Simulation summary

At the rev-vdW-DF2 level, In4GaN4Sb (R3m) shows a cell volume V (hexagonal axes) of 534.7 Å³ and a number of formula units Z of 3.

At the r2SCAN meta-GGA level, Ca3Hf2Ta2O12 (Pn-3) shows a cell volume V (38 atoms) of 497.0 Å³.

At the DFT (PBEsol) level, Nb3Ru2Mo2 (R-3m) shows a cell volume V (hexagonal axes, 21 atoms) of 327.4 Å³ and a volume per atom of 15.59 Å³.

According to DFT (PBEsol), Sr3PdAs4 (Immm) has a cell volume V of 422.2 Å³ and a number of formula units Z of 2.

According to DFT (PBE), WSn2 (P6_222) has a cell volume V (Z = 3) of 179.6 Å³.

According to DFT (PBEsol), Ca7Be (P-6m2) has a cell volume V of 283.6 Å³ and a number of formula units Z of 1.

According to r2SCAN+U, Zn2Fe7O12 (I4_1/amd) has a cell volume V of 910.6 Å³ and a number of atoms in the cell of 84.

According to HSE06 hybrid DFT, Mg2Zn3S3O2 (P1) has a cell volume V (10 atoms) of 166.4 Å³.

At the r2SCAN meta-GGA level, CaCu2In3 (Cmcm) shows a cell volume V (24 atoms) of 511.9 Å³ and a volume per atom of 21.33 Å³.

At the r2SCAN meta-GGA level, Cs4Pb3P4S15 (P1) shows a cell volume V of 795.3 Å³ and a number of formula units Z of 1.

According to PET-OMat-S (machine-learned potential), PdNi6Al (P4/mmm) has a cell volume V of 92.88 Å³, a number of atoms in the cell of 8 and a volume per atom of 11.61 Å³.

At the r2SCAN meta-GGA level, Ag5Au (P4/mmm) shows a cell volume V of 103.9 Å³, a number of atoms in the cell of 6 and a volume per atom of 17.32 Å³.